Within HSEsol, β-MnS is found to have a long-wavelength transverse optical (TO) phonon frequency of 291 cm⁻¹.
pyrope garnet Mg3Al2Si3O12 was studied in revPBE (remark: the highest polar mode's), where its long-wavelength transverse optical (TO) phonon frequency equals 915 cm⁻¹.